The 99Ru Mössbauer spectrum of Rh5 Ru1 Ta6 [Immm] was studied in r2SCAN meta-GGA, where its Ru isomer shift relative to Ru metal equals 0.04 mm/s and its quadrupole coupling eQV_zz at the Ru site equals 0.03 mm/s. The 99Ru Mössbauer spectrum of As1 La1 O1 Ru1 [P4/nmm] was studied in r2SCAN meta-GGA, where its Ru isomer shift relative to Ru metal equals -0.49 mm/s, its quadrupole coupling eQV_zz at the Ru site equals 0.34 mm/s, its V_zz at the Ru nucleus equals 4.36 ×10²¹ V/m² and its η of the EFG at Ru equals 0.00. The 99Ru Mössbauer spectrum of Ru2 Sc1 Ti1 [Fm-3m] was studied in r2SCAN meta-GGA, where its Ru isomer shift relative to Ru metal equals -0.05 mm/s and its quadrupole coupling eQV_zz at the Ru site equals 0.00 mm/s. The 99Ru Mössbauer spectrum of Fe1 Ga1 Ir1 Ru1 [F-43m] was studied in r2SCAN meta-GGA, where its Ru isomer shift relative to Ru metal equals -0.53 mm/s and its quadrupole coupling eQV_zz at the Ru site equals 0.00 mm/s.